When NaLuHg2O4 (P2/c) is calculated with r2SCAN meta-GGA, the unit cell volume (Z = 2) is 259.7 Å³.